DFT results

r2SCAN+rVV10 run on CrNb₂S₄Se₂ (space group Pm, monoclinic) finished: formation energy = -0.99 eV per atom
hybrid DFT (HSE06) run on a-Zr₁₆.₆₇Si₁₆.₆₇O₆₆.₆₇, Cl_O defect, average over sites (remark: this method failed its lab check; a learned potential made the glass) finished: transition level above valence band (+1/0) = 4.83 eV, transition level below conduction band (+1/0) = 0.74 eV, transition level above valence band (0/-1) = 3.96 eV, transition level below conduction band (0/-1) = 1.61 eV
perturbation theory (r2SCAN) run on N₂SrTi (space group P4/nmm, tetragonal) finished: electronic permittivity, as AMSET was given it = 7.3
DFT (r2SCAN) run on Cd₂Cs₃S₆V (space group C2/c, monoclinic) finished: density = 3.58 g/cm³, cohesive energy = 3.35 eV/atom